* cadmium(II) telluride (CdTe), Ga dopant on a Cd site next to a Ga dopant on a Cd site: HSE06 total magnetic moment in charge state +2 0 μB, total magnetic moment in charge state 0 0 μB
* elemental silicon (Si), substitutional Au atom next to interstitial Li: HSE06 total magnetic moment in charge state -1 1 μB, total magnetic moment in charge state -2 0 μB
* α-quartz silicon dioxide, Ge dopant on a Si site next to a Ge dopant on a Si site: HSE06 (remark: Ge_Si–Ge_Si(-2) has rearranged away from the named sites; some electrons of Ge_Si–Ge_Si(-2) may be the host's own; the host may rearrange around Ge_Si–Ge_Si(-2)) total magnetic moment in charge state -2 0 μB
* theta-aluminium oxide, missing O atom next to interstitial H: HSE06 (remark: the atom fills the vacancy) total magnetic moment in charge state +1 0 μB
* gallium(III) nitride (GaN), C dopant on a N site next to a Sc dopant on a Ga site: HSE06 total magnetic moment in charge state 0 1 μB, total magnetic moment in charge state -1 0 μB
* m-zirconium oxide, F dopant on an O site next to a Ti dopant on a Zr site: HSE06 total magnetic moment in charge state +1 0 μB, total magnetic moment in charge state 0 1 μB, total magnetic moment in charge state -1 2 μB
* 4H-carborundum, Si-on-C antisite defect next to interstitial N: HSE06 (remark: Si_C–N_i(+3) can rearrange into a lower defect; Si_C–N_i can rearrange into a lower defect) total magnetic moment in charge state +3 0 μB
* monoclinic indium gallium zinc oxide (InGaZnO4) (space group P2/m), Sn dopant on an In site next to a W dopant on an In site, ordered mixed crystal: HSE06 total magnetic moment in charge state +3 1 μB, total magnetic moment in charge state +2 2 μB
* aluminium arsenide (AlAs), interstitial H: HSE06 total magnetic moment in charge state +1 0 μB, total magnetic moment in charge state -1 0 μB
* orthorhombic hafnium dioxide (HfO2) (space group Pca2_1), Si dopant on a Hf site next to a Sr dopant on a Hf site: HSE06 total magnetic moment in charge state -2 0 μB
* cuprite (dicopper oxide), interstitial H next to interstitial H: HSE06 (remark: the host may rearrange around H_i–H_i(-2)) total magnetic moment in charge state -2 0 μB
* zinc telluride (ZnTe), Cl dopant on a Te site next to a P dopant on a Te site: HSE06 (remark: the host may rearrange around Cl_Te–P_Te(-2)) total magnetic moment in charge state -2 0 μB
* ordered Hf0.5Zr0.5O2 (space group Pc), Al dopant on a Hf site next to a Sc dopant on a Hf site, ordered mixed crystal: HSE06 total magnetic moment in charge state -2 0 μB
* α-stannous oxide (space group P4/nmm), Ga dopant on a Sn site next to a Na dopant on a Sn site: HSE06 total magnetic moment in charge state 0 0 μB, total magnetic moment in charge state -2 0 μB
* sinoite (disilicon dinitride oxide), missing N atom next to a missing Si atom: HSE06 (remark: v_N–v_Si can rearrange into a lower defect) total magnetic moment in charge state +1 2 μB, total magnetic moment in charge state 0 1 μB